| crystal | symmetry | system | method | remark | result | observed |
|---|---|---|---|---|---|---|
| Cu2RhAl3 | Cmmm | - | r2SCAN+rVV10 | - | computed bandgap 0.00 eV | - |
| LiHCO3 (lithium bicarbonate) | P-1 | - | r2SCAN+rVV10 | - | average volume per atom 9.5 Å³ per atom | - |
| Mo2VC2 | R-3m | - | PBEsol | - | formation energy from the elements -0.30 eV atom⁻¹ | - |
| La3Cu3Sb4 | I-43d | - | r2SCAN+SOC | The undoped crystal's own electrons and holes change the coefficient by 10 μV/K or more up to 10¹⁹ per cm³ at 600 K and up to 10²⁰ at 900 K, and the second set's often at heavier doping and lower temperature too. Those values, of which some even have their sign reversed, hang on the gap, and on giving electrons and holes the same relaxation time. r2SCAN usually makes a gap too narrow. HSE06 gives these bands a gap of 0.40 eV | intrinsic Seebeck coefficient at 300 K with DOS scattering -525 μV/K; intrinsic Seebeck coefficient at 600 K with DOS scattering -283 μV/K; intrinsic Seebeck coefficient at 900 K with DOS scattering -196 μV/K | - |
| chalcopyrite cadmium germanium phosphide | - | Si substituting for P (Si_P), 1 out of 16 | r2SCAN+rVV10 | - | computed maximum bandgap in the neighbourhood of the Fermi energy 0.808 eV; computed gap between the highest occupied and lowest unoccupied levels 0.100 eV | undoped CdGeP2 (I-42d): band gap 1.8 eV (0 K) |
| Fr3Sn2Br9 | P-3m1 | - | r2SCAN+rVV10 | - | real part of the dielectric function at 633 nm 2.9; ε″(633 nm) 0.45 | - |
| La2Ni3Ga | P63/mmc | - | r²SCAN | - | small-sphere absorption in water over the 400–700 nm range 17 μm²/μm³; small-sphere absorption in water over the 700–1350 nm range 4.5 μm²/μm³ | - |
| Al2S2Se | Imm2 | - | HSE06 | - | computed direct band gap 2.168 eV | - |
| Ca2ZrSi4O12(100) | P21/m | top layer Ca, then 4 O, 4 Si, 2 O, O, O, 4 O and Ca2Zr2 | r²SCAN | - | change in distance of the outermost Ca atoms from the slab midplane on relaxation 0.09 Å | - |
| film of indium (110) on Pt3Ge2 (101) | - | - | r2SCAN+rVV10 | - | work of separation 1.92 J/m2; minimum atom–atom distance between film and substrate 2.68 Å; work function difference (film minus the substrate) -1.11 eV | - |
| Ra2VBr6 | P21/c | - | r2SCAN+U+rVV10 | - | average volume per atom 33.0 Å³ per atom | - |
| TiNbAlC | P-3m1 | P-3m1 chemical order, 17% hetero-pairs | WC | doubtful: it includes the strain energy of another functional's geometry | configurational energy relative to the ordered P-3m1 structure containing 0% unlike pairs -9.026 meV atom⁻¹ | - |